Computed values

| formula | symmetry | functional | result |
|---|---|---|---|
| ZnMoN2 | #194 | r2SCAN | volume of the conventional unit cell 78.96 Å³; number of formula units Z 2 |
| rhombohedral Al4C3 | - | r2SCAN | volume of the conventional unit cell (hexagonal axes) 240.0 Å³; number of atoms in the cell 21 |
| Pb2SSe | #166 | SevenNet-0 (machine-learned potential) | volume of the conventional unit cell (hexagonal axes) 342.8 Å³; number of formula units Z 3 |
| Ir4Si5 | #116 | r2SCAN+rVV10 | volume of the conventional unit cell (36 atoms) 531.7 Å³ |
| Ti5InAl4 | #123 | r2SCAN | volume of the conventional unit cell 166.3 Å³; number of formula units Z 1 |
| C6H16Al2Cl4N2 | P-1 | r2SCAN+D3(BJ) | volume of the conventional unit cell 335.4 Å³; number of atoms in the cell 30 |
| ZrNbCSi | #164 | PBEsol | volume of the conventional unit cell (Z = 2) 117.4 Å³ |
| CdZnSc4O8 | #216 | WC | volume of the conventional unit cell 688.7 Å³; number of formula units Z 4 |
| CaHSeI | Pnma | r2SCAN+rVV10 | volume of the conventional unit cell (Z = 4) 453.9 Å³ |
| CSi3 | R-3m | PBEsol | volume of the conventional unit cell (hexagonal axes, 24 atoms) 340.2 Å³; volume per atom 14.18 Å³ |
| AsSb3P2 | #8 | r2SCAN+D3(BJ) | volume of the conventional unit cell (12 atoms) 320.1 Å³ |
| CaN2 | #139 | PBEsol | volume of the conventional unit cell (6 atoms) 74.15 Å³ |
| orthorhombic TlF | Pbcm | r2SCAN | volume of the conventional unit cell 175.1 Å³; number of atoms in the cell 8 |
| SrBiO2I | #107 | r2SCAN | volume of the conventional unit cell (10 atoms) 230.7 Å³ |
| Ba2Ca2AsBiS | #107 | HSE06 | volume of the conventional unit cell 480.7 Å³; number of formula units Z 2 |
| CsCl-type SnTe | - | MS2 | volume of the conventional unit cell (Z = 1) 54.27 Å³ |
| ZnSe | R3m | N12 | volume of the conventional unit cell (hexagonal axes, 24 atoms) 540.7 Å³ |
| ZnAlSbSe | #160 | PBEsol | volume of the conventional unit cell (hexagonal axes) 311.5 Å³; number of atoms in the cell 12 |
| RuTe2 | #205 | r2SCAN | volume of the conventional unit cell 267.1 Å³; number of atoms in the cell 12 |
| Y2CuAg | #38 | HSE06 | volume of the conventional unit cell 189.0 Å³; number of formula units Z 2 |
| CuSe | #129 | r2SCAN+rVV10 | volume of the conventional unit cell (4 atoms) 75.45 Å³; volume per atom 18.86 Å³ |
| Sn5HgSe6 | #12 | r2SCAN | volume of the conventional unit cell (Z = 2) 638.4 Å³; volume per atom 26.60 Å³ |
| SrGe4 | #139 | PBEsol | volume of the conventional unit cell 222.3 Å³; number of formula units Z 2 |
| Hf3ZrNi4Ga2Sb2 | #5 | PBEsol | volume of the conventional unit cell 417.6 Å³; number of formula units Z 2; volume per atom 17.40 Å³ |
| MgCd3Zn2Te6 | #156 | PBEsol | volume of the conventional unit cell 383.6 Å³; number of formula units Z 1; volume per atom 31.97 Å³ |
| CaRuNiSi2 | #119 | PBEsol | volume of the conventional unit cell 156.3 Å³; number of atoms in the cell 10 |
| TaW2CN2 | #38 | PET-OMAD-S (machine-learned potential) | volume of the conventional unit cell 124.6 Å³; number of atoms in the cell 12; volume per atom 10.39 Å³ |
| Tl2MgThS4 | #15 | r2SCAN+rVV10 | volume of the conventional unit cell (32 atoms) 818.2 Å³ |
| La3Ni6Rh2Pt | R-3m | r2SCAN | volume of the conventional unit cell (hexagonal axes, 36 atoms) 586.8 Å³; volume per atom 16.30 Å³ |
| Ru2Al3 | #164 | MACE-MPA-0 (machine-learned potential) | volume of the conventional unit cell 78.49 Å³; number of atoms in the cell 5 |
| PbZn4SSe4 | #119 | r2SCAN | volume of the conventional unit cell (20 atoms) 494.2 Å³ |
| ordered HgS0.5Se0.5 | #156 | LAK | volume of the conventional unit cell (4 atoms) 118.3 Å³ |